First-principles data

FePd2Ag [P4/mmm]
functional: DFT-LDA
cell volume V: 55.69 Å³
number of formula units Z: 1
volume per atom: 13.92 Å³

cubic Ga₄P₃N [#215]
functional: PET-MAD-S 1.6+D3(BJ) (machine-learned potential)
unit cell volume: 139.9 Å³
number of formula units Z: 1

monoclinic Ir₃Pd₅ [#15]
functional: PET-MAD-S 1.6 (machine-learned potential)
unit cell volume: 466.9 Å³
number of atoms in the cell: 32

InAlN2 [R3m]
functional: HSE06 hybrid DFT
volume of the conventional unit cell (hexagonal axes): 308.7 Å³
number of formula units Z: 6

Ba6PtAu2In [R3]
functional: r2SCAN meta-GGA
conventional cell volume (hexagonal axes): 1352 Å³
number of formula units Z: 3
volume per atom: 45.08 Å³

hexagonal CaZn₃Cu₂ [#191]
functional: DFT (PBEsol)
unit-cell volume (6 atoms): 95.29 Å³

monoclinic MnCoPt₂ [#10]
functional: r2SCAN meta-GGA
conventional cell volume (Z = 2): 112.7 Å³

cubic MgTlBi [#216]
functional: PET-OMat-S (machine-learned potential)
conventional cell volume (12 atoms): 372.6 Å³